With r2SCAN+rVV10, we obtain for monoclinic NaH3 (space group C2/m) a formation enthalpy of -0.08 eV atom⁻¹.

With r²SCAN, we obtain for tetragonal Al4SnSb2Te (space group I-42m) a formation enthalpy of -0.22 eV atom⁻¹.

Measurements on NaBO2 (R-3c) find a formation enthalpy of -977 kJ/mol (298 K). Calculations on NaBO2 (space group R-3c) with r²SCAN yield a formation enthalpy of -2.44 eV atom⁻¹.

Calculations on orthorhombic Sc3Nb (space group Pmm2) with r²SCAN yield a formation enthalpy of 0.12 eV atom⁻¹.

Calculations on Li16Cu5Ge5Te3 (space group R3m) with r²SCAN yield a formation enthalpy of -0.55 eV atom⁻¹.

Calculations on monoclinic PbMgSe2 (space group Cm) with SCAN (remark: doubtful: it includes the strain energy of another functional's geometry) yield a formation enthalpy of -0.96 eV atom⁻¹.

With SevenNet-0 (machine-learned potential), we obtain for cubic MgRuRhSi (space group F-43m) a formation enthalpy of -0.59 eV atom⁻¹.

Calculations on tetragonal Sc2NbMn5B2 (space group P4/mbm) with r²SCAN yield a formation enthalpy of -0.24 eV atom⁻¹.

With GGA-PBEsol, we obtain for SrMgZnIn2 (space group I-4m2) a formation enthalpy of -0.28 eV atom⁻¹.

With vdW-DF-cx, we obtain for hexagonal Sn2WS2 (space group P-6m2) a formation enthalpy of -0.45 eV atom⁻¹.

With HSE, we obtain for tetragonal Ba4MgTe5 (space group I4/mmm) a formation enthalpy of -1.74 eV atom⁻¹.

Calculations on tetragonal Cu2CoCl4 (space group I-42m) with LDA (remark: doubtful: it includes the strain energy of another functional's geometry) yield a formation enthalpy of -0.54 eV atom⁻¹.

Calculations on hexagonal SnTa3Se6 (space group P6_3/mcm) with r²SCAN yield a formation enthalpy of -0.85 eV atom⁻¹.

Calculations on rhombohedral LiZn2ScS4 (space group R3m) with r²SCAN yield a formation enthalpy of -1.44 eV atom⁻¹.

Calculations on CaLa2Cu6 (space group P6/mmm) with r²SCAN yield a formation enthalpy of -0.15 eV atom⁻¹.

With r²SCAN, we obtain for ScTiGa (space group P4/nmm) a formation enthalpy of -0.51 eV atom⁻¹.

Calculations on InAg4Sn (space group C2/m) with r²SCAN yield a formation enthalpy of 0.02 eV atom⁻¹.

With GGA-PBEsol, we obtain for Rb3Sc3Te4Se2 (space group C2/m) a formation enthalpy of -1.35 eV atom⁻¹.

With r²SCAN, we obtain for tetragonal RuIr6Cu (space group P4/mmm) a formation enthalpy of 0.04 eV atom⁻¹.

Calculations on tetragonal HfNiAl5 (space group P4/mmm) with GGA-PBEsol yield a formation enthalpy of -0.43 eV atom⁻¹.

With r²SCAN, we obtain for orthorhombic InIrS (space group Pmn2_1) a formation enthalpy of -0.43 eV atom⁻¹.

Calculations on orthorhombic BaRuAl4 (space group Pmma) with r²SCAN yield a formation enthalpy of -0.43 eV atom⁻¹.

With r²SCAN, we obtain for WCrIr2 (space group Pmm2) a formation enthalpy of -0.29 eV atom⁻¹.

Calculations on hexagonal Ni3AuIn2 (space group P6/mmm) with PET-OMat-S (machine-learned potential) yield a formation enthalpy of -0.05 eV atom⁻¹.

With r2SCAN+rVV10, we obtain for monoclinic Hg8Mo3O13 (space group P2/c) a formation enthalpy of -1.24 eV atom⁻¹.

With r²SCAN, we obtain for YTaGe (space group P4/nmm) a formation enthalpy of -0.68 eV atom⁻¹.

With r²SCAN, we obtain for VRuAs (space group Pnma) a formation enthalpy of -0.45 eV atom⁻¹.

Calculations on CsCl-type LuPd (space group Pm-3m) (single point on the r2SCAN geometry) with RPA yield a formation enthalpy of -0.93 eV atom⁻¹.

Calculations on Zr2Mo (space group Cmcm) with r²SCAN yield a formation enthalpy of 0.04 eV atom⁻¹.

Calculations on orthorhombic SnGe (space group Amm2) with PET-OMAD-S (machine-learned potential) yield a formation enthalpy of 0.11 eV atom⁻¹.

With r2SCAN+rVV10, we obtain for tetragonal CdZn2BeTe4 (space group P-4m2) a formation enthalpy of -0.48 eV atom⁻¹.

With r²SCAN, we obtain for rhombohedral CaCo12B6 (space group R-3m) a formation enthalpy of -0.19 eV atom⁻¹.